r2SCAN run on Zn4In2O8 (P2/m) finished: calculated minimum direct band gap = 1.36 eV
r2SCAN+rVV10 run on AlInNa2Te4 (I-4) finished: calculated E_g = 2.20 eV
r2SCAN+rVV10 run on wurtzite HgS finished: N(E_F) including spin-orbit coupling = 0.00 per eV per atom
HSE06 run on Ba6SrZr(BO3)6 (R-3), (10-11) surface, ending in BO over SrO2, from the bulk band edges finished: surface ionization potential = 6.98 eV
PBEsol+D3(BJ) run on ZnCdCaSe3 (Imm2) finished: cell volume per atom = 27.0 Å^3/atom
HSE06 run on CuSr2O2Br2 (I4/mmm), at the r2SCAN+U+rVV10 geometry (remark: on the structure from r²SCAN+U+rVV10) finished: optical permittivity ε_opt = 3.97
r2SCAN+rVV10 run on InVO4(010)/CrI3(0001) junction finished: separation work = 0.18 J/m^2, shortest nearest-neighbour distance across the interface = 3.17 Å, interface dipole potential step ΔV = 0.17 eV
r2SCAN+rVV10 with HSE06 band edges run on Ga7Se10 (R32), I_Se defect, Wyckoff 9d, x = 0.59, y = 0, z = 0, optimal growth conditions for forming this defect (remark: further charges may be stable) finished: E_f(q = +1, E_F = E_VBM) = -0.20 eV, E_f(q = 0, E_F = E_VBM) = 1.78 eV, E_f(q = -1, E_F = E_VBM) = 3.64 eV